Calculated properties

Task: estimate the PBEsol+U result for half-Heusler PtErSb.
Answer: unit-cell volume (12 atoms) 273.8 Å³

Q: What does r²SCAN give for Al₂Pd₂VTa in P-4m2?
A: The unit-cell volume is 104.3 Å³ and the number of atoms in the cell is 6.

Q: What does GGA-PBEsol give for cubic HfO2 in Fm-3m?
A: The unit-cell volume is 126.6 Å³ and the number of atoms in the cell is 12.

Task: estimate the LDA result for ZrSi₅N₈ in I-4.
Answer: unit-cell volume (28 atoms) 289.4 Å³

Task: estimate the PBEsol+SOC result for MgY3N in Pm-3m.
Answer: unit-cell volume 112.0 Å³ and number of atoms in the cell 5

Task: estimate the r2SCAN-L result for Ni2Ir4GaAl in P4/mmm (remark: doubtful).
Answer: unit-cell volume 106.9 Å³ and number of formula units Z 1

Task: estimate the r²SCAN result for Hf₃ScN₂ in P-3m1.
Answer: unit-cell volume (Z = 2) 187.0 Å³ and volume per atom 15.58 Å³

Task: estimate the GGA-PBE result for ZnCdO₂ in Pmn2₁.
Answer: unit-cell volume 114.6 Å³ and number of formula units Z 2